Simulation summary

formula & symmetry & system & theory & remark & result \\
\hline
Y3PtAl3Si2 & P-62m & - & DFT-r2SCAN & - & volume 19.4 Å³/atom \\
MgBe4SSe4 & I-4m2 & - & PET-MAD-S 1.6 (machine-learned potential) & - & energy of formation -1.05 eV/atom \\
FeCo4Pd3 & I4/mmm & - & DFT-PBEsol & - & density 10.36 g/cm³; mean distance to the nearest neighbour 2.563 Å; lattice constant a 3.671 Å; lattice constant c 14.53 Å; mean distance from Co to its 12 nearest neighbours 2.587 Å \\
K2VSeS2 & P-1 & - & DFT-HSE06 & - & calculated band gap 1.94 eV \\
Y2ScRhAl3Ge2 & Amm2 & - & DFT-r2SCAN & - & permittivity at 633 nm (ε1) 12; permittivity at 633 nm (ε2) 19 \\
Sr2MnPd3Sn4 & P-4m2 & - & DFT-r2SCAN & - & sizes of spin moments (with spin-orbit coupling, Mn) 4.02 μB \\
Co2AsTe2 & P63/mmc & - & rVV10 & - & lowest optical phonon at the zone centre (negative if imaginary) 26.01 cm⁻¹ \\
Cs3Rb3ZnF8 & R-3m & - & DFT-r2SCAN & - & field gradient Vzz (Cs) 15.5 ×10²¹ V/m²; field gradient's asymmetry (Cs) 0.96; quadrupole coupling size (Cs) 1.28 MHz; highest NQR line (Cs) 0.248 MHz; field gradient Vzz (Rb) 8.77 ×10²¹ V/m²; field gradient's asymmetry (Rb) 0.48 \\
Bi2TeS2 & R3m & - & HSE06 + spin-orbit coupling & - & undoped conductivity over relaxation time (a, 300 K) 0.0033 ×10¹⁸ per Ω m s; undoped conductivity over relaxation time (a, 600 K) 0.19 ×10¹⁸ per Ω m s; undoped conductivity over relaxation time (a, 900 K) 1.0 ×10¹⁸ per Ω m s; undoped conductivity over relaxation time (c, 600 K) 0.059 ×10¹⁸ per Ω m s; undoped conductivity over relaxation time (c, 900 K) 0.26 ×10¹⁸ per Ω m s \\
Cd4S3Se & I4/mmm & - & DFT-r2SCAN & - & lattice constant a 5.517 Å; lattice constant c 11.02 Å; density 6.189 g/cm³; mean distance to the nearest neighbour 2.727 Å; shortest distance from Cd to its first shell of neighbours 2.682 Å; longest distance from Cd to its first shell of neighbours 2.826 Å \\
La3Y3Al2C2 & Fmmm & - & LAK & doubtful: it includes the strain energy of another functional's geometry & energy of formation -0.38 eV/atom \\
CaMgZnF6 & P-31c & - & DFT-r2SCAN & - & rms displacement at 298 K (Ca, c) 0.080 Å; rms displacement at 298 K (Ca, perpendicular to c) 0.092 Å; rms displacement at 298 K (Mg, c) 0.099 Å; rms displacement at 298 K (Mg, perpendicular to c) 0.083 Å; rms displacement at 298 K (Zn, c) 0.104 Å; rms displacement at 298 K (Zn, perpendicular to c) 0.083 Å \\
BaMoO3 (100) on TlSbTe2 (10-14) & - & - & r2SCAN+rVV10 & this method failed a lab check: work of separation & work of separation 0.88 J/m² \\
Ti3IrN & Cmcm & - & DFT-r2SCAN & - & unscreened plasma energy of free electrons 2.71 eV; least unscreened plasma energy over polarisations 2.06 eV; lowest plasmon 14.77 eV; sunlight absorbed by an opaque piece 44 %; daylight through a 10 nm film 22 %; width of hyperbolic range 0.00 eV \\
α-trilithium hexafluoroaluminate & - & - & r2SCAN0 & - & calculated least direct gap 12.22 eV; density 2.93 g/cm³; energy above competing phases -20 meV/atom \\
Pb(111) on ZnF2(110) (rutile structure) & - & - & r2SCAN+rVV10 with HSE06 band edges & - & electron barrier 0.60 eV \\
U2O2Cl5 & Cmmm & - & DFT-r2SCAN & - & calculated band gap with spin-orbit coupling 0.00 eV \\
In2BiSe & I41/amd & - & r2SCAN+rVV10 & - & energy of formation -0.30 eV/atom \\
Be2Zn3Se5 & R3m & - & DFT-r2SCAN & - & volume 20.5 Å³/atom \\
K2SnSe3 & P-1 & - & DFT-PBEsol & without LO-TO splitting & top optical phonon 261 cm-1 \\
BiCuS3 & Pnma & - & DFT-r2SCAN & - & bulk over shear modulus 1.98; longitudinal sound speed 3.62 km/s; transverse sound speed 1.99 km/s; mean sound speed 2.22 km/s; Debye temperature 233 K; minimum lattice thermal conductivity 0.53 W/(m K) \\
Sc5Co2Cu & I4/mcm & - & DFT-r2SCAN & - & net moment 0.05 μB/atom \\
Tl2Cr3O12 & Pbcn & - & r2SCAN shifted to the HSE06 gap & - & refractive index at 589 nm (along a) 2.29; refractive index at 589 nm (along b) 2.29; refractive index at 589 nm (along c) 2.31 \\
AlSiCN & P3m1 & hole carriers & HSE06 + spin-orbit coupling & - & Seebeck coefficient at 600 K (doping 1e+18 per cm³) 688 μV/K; Seebeck coefficient at 600 K (doping 1e+19 per cm³) 490 μV/K; Seebeck coefficient at 600 K (doping 1e+20 per cm³) 295 μV/K; Seebeck coefficient at 600 K (doping 1e+21 per cm³) 118 μV/K \\